| composition | cell volume, lab-measured |
|---|---|
| GdRh5 (CaCu5 type, P6/mmm, Z = 1) | 99.6 Å³, or 16.60 Å³ per atom |